First-principles data

| Formula | Theory | Remark | Result |
|---|---|---|---|
| trigonal GST(0001)/orthorhombic scandium(III) sulfide (001) interface | r²SCAN+rVV10 with HSE06 band edges | - | valence band discontinuity ΔE_v (positive if higher in Ge₂Sb₂Te₅) 0.92 eV; conduction band discontinuity ΔE_c (positive if higher in Ge₂Sb₂Te₅) -0.68 eV |
| C2/m MgV2O6(001) on P63/mmc MoTe2(0001), fit 2 | r²SCAN+rVV10 with HSE06 band edges | - | valence band discontinuity ΔE_v (positive if higher in MgV₂O₆) -2.45 eV; conduction band discontinuity ΔE_c (positive if higher in MgV₂O₆) 0.318 eV |
| R-3c Ga2O3(0001) on Pna21 LiB3O5(210) | r²SCAN+rVV10 with HSE06 band edges | - | valence band discontinuity ΔE_v (positive if higher in Ga₂O₃) 1.00 eV; conduction band discontinuity ΔE_c (positive if higher in Ga₂O₃) -2.78 eV |
| P42/mnm GeO2(101) on P21/c La2Si2O7(001) | r²SCAN+rVV10 with HSE06 band edges | - | valence band discontinuity ΔE_v (positive if higher in GeO₂) -0.28 eV; conduction band discontinuity ΔE_c (positive if higher in GeO₂) -3.47 eV |
| cubic yttrium oxide (110)/cubic lutetium oxide (110) interface | r²SCAN+rVV10 with HSE06 band edges | - | valence band discontinuity ΔE_v (positive if higher in Y₂O₃) -0.33 eV; conduction band discontinuity ΔE_c (positive if higher in Y₂O₃) -0.37 eV |
| rhombohedral IGZO(11-20)/orthorhombic silver metagermanate (010) interface | r²SCAN+rVV10 with HSE06 band edges | - | valence band discontinuity ΔE_v (positive if higher in InGaZnO₄) -0.63 eV; conduction band discontinuity ΔE_c (positive if higher in InGaZnO₄) 1.11 eV |
| ferroelectric orthorhombic zirconia(100)/hafnium oxide (010) [Pbca] interface, lattice match 2 | r²SCAN+rVV10 with HSE06 band edges | - | valence band discontinuity ΔE_v (positive if higher in ZrO₂) 0.0957 eV; conduction band discontinuity ΔE_c (positive if higher in ZrO₂) -0.413 eV |
| F-43m InP(110) on P-4m2 AlGaAs2(100) [zincblende (110)], fit 3 | HSE06 hybrid DFT | this method missed its lab check | valence band discontinuity ΔE_v (positive if higher in InP) -0.13 eV; conduction band discontinuity ΔE_c (positive if higher in InP) -0.51 eV |
| C2221 Y3TaO7(110) on P21/m V2O5(001) | r²SCAN+rVV10 with HSE06 band edges | - | valence band discontinuity ΔE_v (positive if higher in Y₃TaO₇) 1.66 eV; conduction band discontinuity ΔE_c (positive if higher in Y₃TaO₇) 3.89 eV |
| β-KBiS₂(11-20)/4H-CdBr₂(0001) [4H polytype] interface | r²SCAN+rVV10 with HSE06 band edges | - | valence band discontinuity ΔE_v (positive if higher in KBiS₂) 2.52 eV |
| orthorhombic germanium monosulfide (001)/orthorhombic barium zinc fluoride (010) interface | r²SCAN+rVV10 with HSE06 band edges | - | valence band discontinuity ΔE_v (positive if higher in GeS) 4.17 eV; conduction band discontinuity ΔE_c (positive if higher in GeS) -1.31 eV |
| rhombohedral alumina(01-12)/α-CdP₂(010) interface, lattice match 2 | r²SCAN+rVV10 with HSE06 band edges | - | valence band discontinuity ΔE_v (positive if higher in Al₂O₃) -3.79 eV; conduction band discontinuity ΔE_c (positive if higher in Al₂O₃) 2.28 eV |